Task: estimate the r²SCAN result for LaPt2Ga (P63/mmc).
Answer: NN Pt–Ga separation 2.62 Å and NN La–Pt separation 3.13 Å

Q: What does r²SCAN with HSE06 band edges give for a Ni substitutional on Zn in brannerite-type zinc metavanadate (C2/m, No. 12) (in the growth that favours it most)?
A: The ΔHf (EF = E_VBM + Eg/2) is 0.11 eV.